Compound; Space group; Theory; Remark; Total spin moment [μB per formula unit]
CuMnO2; C2/m; r2SCAN+D4; in its own antiferromagnetic order; 0.00
MgHfN2; I4_1/amd; r2SCAN+rVV10; -; 0.00
Ti2Pd2GaAl; P-6m2; DFT-r2SCAN; -; 0.00
RhSb; P6_3/mmc; DFT-r2SCAN; -; 0.00
LiWP; P4/nmm; DFT-r2SCAN; -; 0.00
CoMn; Pm-3m; DFT (LDA); -; 3.98
Fe3GaCd2; P4/mmm; DFT (LDA); "doubtful: it relaxed to a cell whose proportions differ from the given one's by over 8%; another spin order may be lower"; 5.77
Ca3NiO4F; I4/mcm; PBE+U; -; 0.00
Ba4Mo3O10; I4/mmm; r2SCAN+U; -; 0.00
TlCu6S4; I4/mmm; DFT-r2SCAN; -; 0.00
NbCo; Pm-3m; LDA (VWN); -; 0.00
Cu5NiO8; R-3m; DFT-PBE; another spin order may be lower; 3.79
Mn2InGa; P4/mmm; PBEsol+SOC; another spin order may be lower; 4.97
Fe3As; Pm-3m; DFT-r2SCAN; -; 8.58
CsLiO; P2_1/c; optB86b-vdW; -; 0.00
Bi2HgO4; P2_1/c; r2SCAN+rVV10; -; 0.00